PBEsol predicts that intermetallic PdPtAuZn in #139 has a cell volume V (16 atoms) of 237.3 Å³.

PET-OMAD-S (machine-learned potential) gives the scandium indium nitride ScIn3N4 in #221 a conventional cell volume of 98.15 Å³ and a number of formula units Z of 1.

SevenNet-l3i5 (machine-learned potential) gives NiAs-type molybdenum mononitride in #194 a conventional cell volume (4 atoms) of 39.84 Å³.

r2SCAN gives C16 Zr2Rh a cell volume (12 atoms) of 238.3 Å³.